We ran rSCAN on hexagonal-diamond germanium (P63/mmc) and found that its unit cell volume is 91.36 Å³ and its number of atoms in the cell is 4.
When Al1 Cu1 Tl1 (Fmmm) is calculated with PBE, the unit-cell volume (24 atoms) is 500.6 Å³.